[r2SCAN+rVV10] LiBiCdGeTe4 (Pmmm): total magnetic moment per atom = 0.00 μ_B/atom
[r2SCANh] marcasite-type OsAs2: total magnetic moment per atom = 0.00 μ_B/atom
[r2SCAN] EuSbO2I (No. 63): total magnetic moment per atom = 1.40 μ_B/atom
[r2SCAN+rVV10] Li5Sn2 (No. 166): total magnetic moment per atom = 0.00 μ_B/atom
[r2SCAN] Sc6AuAl3 (No. 11): total magnetic moment per atom = 0.11 μ_B/atom
[r2SCAN] La2Zn7Ga (No. 99): total magnetic moment per atom = 0.00 μ_B/atom
[r2SCAN+rVV10] Na3OsBr8 (No. 21): total magnetic moment per atom = 0.00 μ_B/atom
[r2SCAN] Y2ScAl (P4/mmm): total magnetic moment per atom = 0.00 μ_B/atom
[r2SCAN+U] Fe2O(SO4)2·6H2O (No. 2): total magnetic moment per atom = 0.00 μ_B/atom
[r2SCAN+U+rVV10] InCrBr4 (No. 66): total magnetic moment per atom = 0.65 μ_B/atom
[r2SCAN] Y3CrC3 (No. 63): total magnetic moment per atom = 0.08 μ_B/atom
[r2SCAN] Sc2Ir2O7 (Fd-3m): total magnetic moment per atom = 0.18 μ_B/atom
[r2SCAN] PbSc3(BO3)4 (No. 155): total magnetic moment per atom = 0.04 μ_B/atom
[r2SCAN] CrSiAsO (No. 129): total magnetic moment per atom = 0.00 μ_B/atom
[r2SCAN] TiFe2Ga (Fm-3m) (remark: doubtful): total magnetic moment per atom = 0.92 μ_B/atom
[r2SCAN] YSc15Ge32 (No. 8): total magnetic moment per atom = 0.00 μ_B/atom